* Ni3Pd (space group I4/mmm): r2SCAN shear modulus 80 GPa
* Ba2BiScO6 (space group Fm-3m): r2SCAN shear modulus 88.6 GPa, Young's modulus 219 GPa, Poisson ratio 0.24, density 7.04 g/cm³, hydrostatic bulk modulus 138 GPa, universal anisotropy index 0.00